DFT results

Q: What does HSE06@PBE give for cotunnite (PbCl$_{2}$) (space group Pnma) ((010) in-plane biaxial strain of +3.6%, no out-of-plane cell relaxation)?
A: The calculated band gap is 4.76 eV.
Experiment gives unstrained PbCl2 (orthorhombic, Pnma) a band gap of 4.88 eV (298 K).

Task: estimate the GGA-PBEsol result for SnSi$_{5}$Ge$_{6}$ (space group Pmm2) (uniaxial strain ∥ [100]: -1.5%, transverse dimensions constant).
Answer: calculated band gap 0.00 eV

Task: estimate the HSE result for SrPbAu$_{4}$S$_{4}$ (space group C2).
Answer: calculated band gap 2.38 eV

Q: What does HSE06@PBE give for CaZn$_{2}$P$_{2}$ (space group P$\bar{3}$m1)?
A: The calculated band gap is 1.58 eV.

Task: estimate the r²SCAN result for Li$_{4}$Se (space group I4$_{1}$/amd).
Answer: calculated band gap 0.00 eV

Task: estimate the GGA-PBEsol result for ordered Sc$_{0.5}$Al$_{0.5}$N (space group R$\bar{3}$m) (biaxially strained by -2.4% in the (0001) plane).
Answer: calculated band gap 0.68 eV

Q: What does HSE give for Sr2Cu3O4Cl2 (space group I4/mmm)?
A: The calculated band gap is 2.50 eV.

Q: What does HSE give for LaTiSbO6 (space group P312)?
A: The calculated band gap is 4.69 eV.

Task: estimate the HSE06@PBE result for CaC2-type BaO$_{2}$ (+4.5% [110]/[001] shear strain).
Answer: calculated band gap 3.95 eV

Task: estimate the r²SCAN+rVV10 result for Rb$_{2}$CuZn$_{3}$Sb$_{4}$ (space group P4$_{2}$/mcm).
Answer: calculated band gap 0.00 eV

Q: What does HSEsol give for olivine-type Mg$_{2}$SiSe$_{4}$ (spin-restricted)?
A: The calculated band gap is 3.01 eV.

Q: What does HSE give for In2Se5 (space group I4/m)?
A: The calculated band gap is 2.01 eV.